| Compound | Symmetry | Theory | Result |
|---|---|---|---|
| Na2ThSb2 | P-3m1 | SevenNet-0 (machine-learned potential) | unit cell volume (Z = 1) 159.3 Å³ |
| monoclinic Rb2SnGeSbBi | Cm | r²SCAN | unit cell volume (Z = 4) 905.7 Å³ |